Simulation summary

| formula | space group | method | remark | result |
|---|---|---|---|---|
| orthorhombic LiAlS2 | #47 | DFT-PBEsol | - | unit cell volume (4 atoms) 84.01 Å³ |
| AuBi3 | Pm-3m | DFT (LDA) | - | unit-cell volume 104.7 Å³; number of formula units Z 1 |
| tetragonal NaLaHf2O6 | #123 | DFT-PBEsol | - | conventional cell volume 135.2 Å³; number of formula units Z 1; volume per atom 13.52 Å³ |
| tetragonal HfPtPd2 | #123 | DFT-PBEsol | - | volume of the unit cell (4 atoms) 62.08 Å³ |
| CdHg4Te5 | R3m | Stillinger-Weber (force field) | - | volume of the unit cell (hexagonal axes, 30 atoms) 1013 Å³ |
| tetragonal Au2PdCu3 | #123 | EAM (force field) | doubtful: it relaxed to a cell whose proportions differ from the given one's by over 8% | cell volume V 84.63 Å³; number of formula units Z 1 |
| 2H-Au | - | hybrid DFT (HSE06) | - | unit cell volume (2 atoms) 35.27 Å³; volume per atom 17.64 Å³ |
| orthorhombic HfGeW2Si2 | #38 | DFT (r2SCAN) | - | volume of the conventional unit cell (Z = 2) 185.4 Å³ |
| wurtzite CdO | - | DFT (r2SCAN) | - | volume of the conventional unit cell (Z = 2) 65.88 Å³ |
| tetragonal HgCd4Te5 | #82 | r²SCAN+rVV10 | - | unit cell volume 692.6 Å³; number of formula units Z 2; volume per atom 34.63 Å³ |
| tetragonal Pb2SnTiO6 | #123 | r²SCAN+rVV10 | - | volume of the conventional unit cell 127.1 Å³; number of atoms in the cell 10 |
| orthorhombic KGaOS | #26 | DFT (r2SCAN) | - | unit cell volume 171.8 Å³; number of formula units Z 2 |